First-principles data

compound  symmetry  functional  static refractive index n(0)  optical dielectric constant  RI at 589 nm  birefringence in the long-wavelength limit  optical birefringence at 589 nm  constringence
CaY2F8  Cm  r2SCAN shifted to the HSE06 gap  1.52  2.32  1.53  0.038  0.040  100